Computed values

Calculations on tetragonal BaPd₂InGe (barium palladium indium germanide) (space group P4/nmm) with r²SCAN yield a R at λ = 450 nm of 36 %, a R at λ = 550 nm of 63 %, a R at λ = 633 nm of 61 % and a R at λ = 650 nm of 61 %.

With r²SCAN, we obtain for cubic intermetallic ScTaFe₄ (space group F-43m) a R at λ = 450 nm of 56 %, a R at λ = 550 nm of 60 %, a R at λ = 633 nm of 62 % and a R at λ = 650 nm of 62 %.

Calculations on tetragonal Sr₂Au₄ZnSi₃ (strontium gold zinc silicide) (space group P-4m2) with r²SCAN yield a R at λ = 450 nm of 58 %, a R at λ = 550 nm of 55 %, a R at λ = 633 nm of 55 % and a R at λ = 650 nm of 54 %.

Calculations on tetragonal MnPt₅Si (manganese platinum silicide) (space group P4/mmm) with r²SCAN yield a R at λ = 450 nm of 59 %, a R at λ = 550 nm of 59 %, a R at λ = 633 nm of 60 % and a R at λ = 650 nm of 59 %.

With r²SCAN, we obtain for rhombohedral Cu₅Ge₂ (copper germanide) (space group R-3m) a R at λ = 450 nm of 36 %, a R at λ = 550 nm of 50 %, a R at λ = 633 nm of 83 % and a R at λ = 650 nm of 85 %.

With r²SCAN, we obtain for CaSn4 (space group Cmcm) a R at λ = 450 nm of 72 %, a R at λ = 550 nm of 75 %, a R at λ = 633 nm of 78 % and a R at λ = 650 nm of 78 %.

Calculations on tetragonal intermetallic SrRhPtGa₂ (space group P4/nmm) with r²SCAN yield a R at λ = 450 nm of 53 %, a R at λ = 550 nm of 63 %, a R at λ = 633 nm of 64 % and a R at λ = 650 nm of 64 %.

Calculations on tetragonal Ca₂Ir₃PdAs₄ (calcium iridium palladium arsenide) (space group P-4m2) with r²SCAN yield a R at λ = 450 nm of 38 %, a R at λ = 550 nm of 41 %, a R at λ = 633 nm of 53 % and a R at λ = 650 nm of 56 %.

Calculations on VCr4Mn5 (space group P4/mmm) with r²SCAN yield a R at λ = 450 nm of 41 %, a R at λ = 550 nm of 40 %, a R at λ = 633 nm of 41 % and a R at λ = 650 nm of 42 %.

Calculations on hexagonal intermetallic ErMgAg (space group P-62m) with r²SCAN yield a R at λ = 450 nm of 59 %, a R at λ = 550 nm of 69 %, a R at λ = 633 nm of 69 % and a R at λ = 650 nm of 68 %.

Calculations on tetragonal intermetallic La₂YCoBi (space group P4/mmm) with r2SCAN+rVV10 yield a R at λ = 450 nm of 44 %, a R at λ = 550 nm of 46 %, a R at λ = 633 nm of 48 % and a R at λ = 650 nm of 48 %.

With r²SCAN, we obtain for Sr2Ga5Ge3 (space group P-4m2) a R at λ = 450 nm of 64 %, a R at λ = 550 nm of 58 %, a R at λ = 633 nm of 60 % and a R at λ = 650 nm of 60 %.